First-principles data

Within r²SCAN+U, Ag$_4$Cu$_3$F$_{10}$ (space group Immm, #71) is found to have a ΔH$_f$ of -1.51 eV atom⁻¹. manganese aluminum (MnAl) (space group P4/nmm, #129) was studied in r2SCAN, where its ΔH$_f$ equals -0.15 eV atom⁻¹. Experimentally, MnAl (phase not stated) has a formation enthalpy of -43.4 kJ/mol. L10 VIr (space group P4/mmm) was studied in r2SCAN, where its ΔH$_f$ equals -0.56 eV atom⁻¹. Within r2SCAN, Co2BeB2 (space group Cmmm) is found to have a ΔH$_f$ of -0.21 eV atom⁻¹. CoNb8Si2Te8 (space group Pccm) was studied in r²SCAN+rVV10, where its ΔH$_f$ equals -0.63 eV atom⁻¹. Mn(OH)Br (space group P6$_3$mc, #186) was studied in r²SCAN+U+rVV10, where its ΔH$_f$ equals -1.40 eV atom⁻¹. CaAl2Te4 (space group P4/nbm) was studied in r²SCAN+rVV10, where its ΔH$_f$ equals -0.92 eV atom⁻¹. Ti$_3$MnFe$_8$Ga$_4$ (space group P4mm, #99) was studied in r2SCAN, where its ΔH$_f$ equals -0.15 eV atom⁻¹. Ni14GaSi (space group P4/mmm) was studied in r2SCAN, where its ΔH$_f$ equals -0.15 eV atom⁻¹. Cs$_2$CuHgF$_6$ (space group I4/mmm, #139) was studied in r2SCAN, where its ΔH$_f$ equals -2.29 eV atom⁻¹. Within BEEF-vdW, La$_4$CuIn (space group P4/mmm, #123) is found to have a ΔH$_f$ of -0.19 eV atom⁻¹. YSc$_3$Al$_4$Ge$_4$ (space group Cm, #8) was studied in SevenNet-0 (machine-learned potential), where its ΔH$_f$ equals -0.64 eV atom⁻¹. K$_4$Ge(P$_2$S$_6$)$_2$ (space group C2/c, #15) was studied in r²SCAN0, where its ΔH$_f$ equals -0.82 eV atom⁻¹. Within r2SCAN, LiCaRhF6 (space group P-31c) is found to have a ΔH$_f$ of -2.94 eV atom⁻¹. Within MS-PBEl, Pb$_2$CdTe$_3$ (space group I4/mmm, #139) (remark: doubtful: it includes the strain energy of another functional's geometry) is found to have a ΔH$_f$ of -0.32 eV atom⁻¹. Within PBEsol, Pd2Ni12CuAg (space group Cmmm) is found to have a ΔH$_f$ of 0.08 eV atom⁻¹. Within MACE-MPA-0 (machine-learned potential), L10 VRh is found to have a ΔH$_f$ of -0.37 eV atom⁻¹. Within r2SCAN, Mg$_{15}$NiSi$_{16}$As$_{32}$ (space group P2, #3) is found to have a ΔH$_f$ of -0.39 eV atom⁻¹. Within LAK, T′-phase neodymium cuprate is found to have a ΔH$_f$ of -2.87 eV atom⁻¹. BiInTe3 (space group P21/m) was studied in PET-OMAD-S (machine-learned potential), where its ΔH$_f$ equals -0.22 eV atom⁻¹. Within r2SCAN, RbH2PO2 (space group Pnma) is found to have a ΔH$_f$ of -1.44 eV atom⁻¹. ZrTa$_3$W$_8$ (space group P3m1, #156) was studied in PBEsol, where its ΔH$_f$ equals 0.05 eV atom⁻¹. Within r2SCAN, K$_2$CuP$_4$O$_{12}$ (space group Cc, #9) is found to have a ΔH$_f$ of -2.23 eV atom⁻¹. TiAlC$_2$ (space group P4/mmm, #123) was studied in r2SCAN, where its ΔH$_f$ equals -0.19 eV atom⁻¹. Y$_6$TaO$_{12}$ (space group R-3, #148) was studied in r2SCAN, where its ΔH$_f$ equals -3.65 eV atom⁻¹. Y$_3$RhPd$_2$InSn$_2$ (space group Amm2, #38) was studied in r2SCAN, where its ΔH$_f$ equals -0.96 eV atom⁻¹. Ge$_3$Se$_7$ (space group Cc, #9) was studied in r²SCAN+rVV10, where its ΔH$_f$ equals -0.20 eV atom⁻¹. Al$_7$TiTa$_{16}$O$_{48}$ (space group Fmmm, #69) was studied in r2SCAN, where its ΔH$_f$ equals -3.05 eV atom⁻¹. In$_2$CN$_2$O$_2$ (space group P6$_3$/mmc, #194) was studied in HSE06, where its ΔH$_f$ equals -0.70 eV atom⁻¹. Bi$_2$ZnO$_4$ (space group P4$_2$/mbc, #135) was studied in r2SCAN, where its ΔH$_f$ equals -1.34 eV atom⁻¹. IrCo$_2$Cu$_2$Al (space group Imm2, #44) was studied in PBEsol, where its ΔH$_f$ equals 0.05 eV atom⁻¹. Within PBEsol, BaSrAg$_2$As$_2$ (space group P-3m1, #164) is found to have a ΔH$_f$ of -0.81 eV atom⁻¹.